First-principles data

According to r²SCAN, GaNbZn (P4/nmm) has a ΔEf of -0.3 eV/atom.
At the r2SCAN+D4 level, telluronevskite (Bi3TeSe2) (P-3m1) shows a mean atomic volume of 32 Å³/atom.
At the r2SCAN and r2SCAN+rVV10 level, Cd2SeS (P-4m2) shows a static dielectric constant κ of 9.
At the HSE06+BSE level, Mo₂O₈Zr (C2/m) (uniaxial [001] strain of +1.6%) shows a binding energy E_bind of the lowest momentum-direct exciton of 0.891 eV, an excitation energy of the lowest-lying bright excitonic state of 3.628 eV and a n at 589 nm including e–h interaction of 2.242.
At the r2SCAN+rVV10 level, Ra2USe4 (Pbam) shows a net magnetic moment μ of 0.0 μB per atom.
According to r²SCAN, As₂GeRu₃Sc₃ (P6̄2m) has a first-neighbor distance r(Ru–Ge) of 2.48 Å, a first-neighbor distance r(Ru–As) of 2.59 Å and a first-neighbor distance r(Sc–Ge) of 2.75 Å.
According to r²SCAN, AgAsC₂Mn₄ (P6̄m2) has an elastic Debye temperature θD of 426.4 K.
At the GGA-PBEsol level, Sn₂Ta (Fddd) shows a net magnetic moment μ of 0.0 μB per atom.
According to r²SCAN, Ag₂AlS₄Sb (P1) has a mean atomic volume of 23 Å³/atom.
According to r2SCAN+rVV10, InHf2Te4 (P2/m) has a N_5s(EF) of In in states/(eV·In atom) of 0.046, a N_5p(EF) of In in states/(eV·In atom) of 0.083, a N_5d(EF) of Hf in states/(eV·Hf atom) of 0.95, a N_5s(EF) of Te in states/(eV·Te atom) of 0.007 and a N_5p(EF) of Te in states/(eV·Te atom) of 0.096.
At the r²SCAN level, Pd₂Pt₈V (C2/m) shows a magnitude of the V spin magnetic moment with spin-orbit coupling of 0.47 μ_B and a net spin magnetisation including spin-orbit coupling of 0.13 μB per formula unit.
According to r²SCAN, CuLaPtSi₂ (I4̄m2) has a Fermi-level DOS including spin-orbit effects of 0.38 per eV per atom and a cohesive energy including spin-orbit coupling of 5.31 eV/atom.